Computed values

MACE-MPA-0 (machine-learned potential) gives Ta12FeOs3 (space group I4/mmm) an incompressibility of 290 GPa.
DFT (PBEsol) predicts that SmCo₃B₂ (space group P6/mmm) has an incompressibility of 222 GPa.
DFT (PBEsol) predicts that CuCdScS3 (space group Cm) has an incompressibility of 72 GPa.
r2SCAN+U predicts that Sr10FeRu4O20 (space group I4/m) has an incompressibility of 140 GPa.
DFT (PBEsol) gives ordered Sr₀.₅Ca₀.₅HfO₃ (space group Pmc2₁) an incompressibility of 163 GPa.
r2SCAN meta-GGA gives BiNbSe2 (space group R-3m) an incompressibility of 66 GPa.
r2SCAN meta-GGA predicts that LaPdGa₆ (space group P4/mmm) has an incompressibility of 87 GPa.
rVV10 gives WMo₂VSe₈ (space group P3m1) an incompressibility of 48 GPa.
HSE06 hybrid DFT predicts that Cu4SnBi (space group F-43m) has an incompressibility of 89 GPa.
r2SCAN meta-GGA gives Sc₃NiPd₂Al₃ (space group P-62m) an incompressibility of 117 GPa.